We ran r2SCAN+rVV10 on In4MgMnSe8 [R3m] and found that its heat capacity at 50 K and constant volume is 133 J/(mol K), its heat capacity at 100 K and constant volume is 249 J/(mol K), its heat capacity at 200 K and constant volume is 318 J/(mol K), its heat capacity at 298 K and constant volume is 335 J/(mol K), its heat capacity at 600 K and constant volume is 346 J/(mol K) and its heat capacity at 1000 K and constant volume is 347 J/(mol K).
When CuLaO8W2 [P-1] is calculated with r²SCAN, the heat capacity at 50 K and constant volume is 52 J/(mol K), the heat capacity at 100 K and constant volume is 113 J/(mol K), the heat capacity at 200 K and constant volume is 188 J/(mol K), the heat capacity at 298 K and constant volume is 228 J/(mol K), the heat capacity at 600 K and constant volume is 275 J/(mol K) and the heat capacity at 1000 K and constant volume is 290 J/(mol K).
When NiO6Si2Sr [C2/c] is calculated with r2SCAN+U, the heat capacity at 50 K and constant volume is 20 J/(mol K), the heat capacity at 100 K and constant volume is 64 J/(mol K), the heat capacity at 200 K and constant volume is 130 J/(mol K), the heat capacity at 298 K and constant volume is 169 J/(mol K), the heat capacity at 600 K and constant volume is 220 J/(mol K) and the heat capacity at 1000 K and constant volume is 238 J/(mol K).
When RbBa4Sb3O [I4/mcm] is calculated with r2SCAN+rVV10, the heat capacity at 50 K and constant volume is 126.9 J/(mol K), the heat capacity at 100 K and constant volume is 182.7 J/(mol K), the heat capacity at 200 K and constant volume is 210.6 J/(mol K), the heat capacity at 298 K and constant volume is 217.8 J/(mol K), the heat capacity at 600 K and constant volume is 223.2 J/(mol K) and the heat capacity at 1000 K and constant volume is 224.1 J/(mol K).
When Mg5Te4Se [P3m1] is calculated with r2SCAN+rVV10, the heat capacity at 50 K and constant volume is 90 J/(mol K), the heat capacity at 100 K and constant volume is 157 J/(mol K), the heat capacity at 200 K and constant volume is 216 J/(mol K), the heat capacity at 298 K and constant volume is 233 J/(mol K), the heat capacity at 600 K and constant volume is 245 J/(mol K) and the heat capacity at 1000 K and constant volume is 248 J/(mol K).
We ran r²SCAN on Ba3Cu2F2O4 [I4/mmm] and found that its heat capacity at 50 K and constant volume is 59 J/(mol K), its heat capacity at 100 K and constant volume is 141 J/(mol K), its heat capacity at 200 K and constant volume is 218 J/(mol K), its heat capacity at 298 K and constant volume is 244 J/(mol K), its heat capacity at 600 K and constant volume is 266 J/(mol K) and its heat capacity at 1000 K and constant volume is 272 J/(mol K).
When P3Ru [P-1] is calculated with r²SCAN, the heat capacity at 50 K and constant volume is 5.6 J/(mol K), the heat capacity at 100 K and constant volume is 28.0 J/(mol K), the heat capacity at 200 K and constant volume is 64.4 J/(mol K), the heat capacity at 298 K and constant volume is 80.4 J/(mol K), the heat capacity at 600 K and constant volume is 94.4 J/(mol K) and the heat capacity at 1000 K and constant volume is 97.6 J/(mol K).
When NZn3Zr3 [Fd-3m] is calculated with r²SCAN, the heat capacity at 50 K and constant volume is 39.2 J/(mol K), the heat capacity at 100 K and constant volume is 100.1 J/(mol K), the heat capacity at 200 K and constant volume is 143.5 J/(mol K), the heat capacity at 298 K and constant volume is 158.2 J/(mol K), the heat capacity at 600 K and constant volume is 170.1 J/(mol K) and the heat capacity at 1000 K and constant volume is 172.9 J/(mol K).
When CaGeO5Si [C2/c] is calculated with r²SCAN, the heat capacity at 50 K and constant volume is 11.2 J/(mol K), the heat capacity at 100 K and constant volume is 44.0 J/(mol K), the heat capacity at 200 K and constant volume is 101.6 J/(mol K), the heat capacity at 298 K and constant volume is 135.2 J/(mol K), the heat capacity at 600 K and constant volume is 176.8 J/(mol K) and the heat capacity at 1000 K and constant volume is 190.4 J/(mol K).
Experimentally, NaO2 (Fm-3m) has a heat capacity of 72.09 J/(mol K) (296.46 K, 92.5% pure sample, corrected for impurities). When marcasite-type NaO2 is calculated with r²SCAN, the heat capacity at 50 K and constant volume is 15.0 J/(mol K), the heat capacity at 100 K and constant volume is 38.7 J/(mol K), the heat capacity at 200 K and constant volume is 57.0 J/(mol K), the heat capacity at 298 K and constant volume is 62.7 J/(mol K), the heat capacity at 600 K and constant volume is 69.6 J/(mol K) and the heat capacity at 1000 K and constant volume is 72.6 J/(mol K).
We ran r2SCAN+rVV10 on AgAl3As2Te2 [P-4m2] and found that its heat capacity at 50 K and constant volume is 64.8 J/(mol K), its heat capacity at 100 K and constant volume is 116.0 J/(mol K), its heat capacity at 200 K and constant volume is 165.6 J/(mol K), its heat capacity at 298 K and constant volume is 182.4 J/(mol K), its heat capacity at 600 K and constant volume is 195.2 J/(mol K) and its heat capacity at 1000 K and constant volume is 197.6 J/(mol K).
We ran r2SCAN+rVV10 on Al2Mg2S5 [P-3m1] and found that its heat capacity at 50 K and constant volume is 29.7 J/(mol K), its heat capacity at 100 K and constant volume is 90.9 J/(mol K), its heat capacity at 200 K and constant volume is 164.7 J/(mol K), its heat capacity at 298 K and constant volume is 192.6 J/(mol K), its heat capacity at 600 K and constant volume is 216.0 J/(mol K) and its heat capacity at 1000 K and constant volume is 221.4 J/(mol K).
We ran r2SCAN+rVV10 on alpha-Rb2Te [Pnma] and found that its heat capacity at 50 K and constant volume is 55.2 J/(mol K), its heat capacity at 100 K and constant volume is 68.7 J/(mol K), its heat capacity at 200 K and constant volume is 73.2 J/(mol K), its heat capacity at 298 K and constant volume is 74.1 J/(mol K), its heat capacity at 600 K and constant volume is 74.7 J/(mol K) and its heat capacity at 1000 K and constant volume is 74.7 J/(mol K).
We ran r²SCAN on Ba5Ir2O9 [P321] and found that its heat capacity at 50 K and constant volume is 93 J/(mol K), its heat capacity at 100 K and constant volume is 179 J/(mol K), its heat capacity at 200 K and constant volume is 286 J/(mol K), its heat capacity at 298 K and constant volume is 336 J/(mol K), its heat capacity at 600 K and constant volume is 381 J/(mol K) and its heat capacity at 1000 K and constant volume is 392 J/(mol K).
We ran r2SCAN+U on LaCoSeO6 [P312] and found that its heat capacity at 50 K and constant volume is 22.5 J/(mol K), its heat capacity at 100 K and constant volume is 55.8 J/(mol K), its heat capacity at 200 K and constant volume is 118.8 J/(mol K), its heat capacity at 298 K and constant volume is 159.3 J/(mol K), its heat capacity at 600 K and constant volume is 204.3 J/(mol K) and its heat capacity at 1000 K and constant volume is 216.9 J/(mol K).
In experiments on MoO3 (Pnma), the heat capacity is 75 J/(mol K) (orthorhombic, 298 K). When molybdite (MoO3) is calculated with r2SCAN+rVV10, the heat capacity at 50 K and constant volume is 10.4 J/(mol K), the heat capacity at 100 K and constant volume is 30.4 J/(mol K), the heat capacity at 200 K and constant volume is 57.6 J/(mol K), the heat capacity at 298 K and constant volume is 71.6 J/(mol K), the heat capacity at 600 K and constant volume is 89.6 J/(mol K) and the heat capacity at 1000 K and constant volume is 95.6 J/(mol K).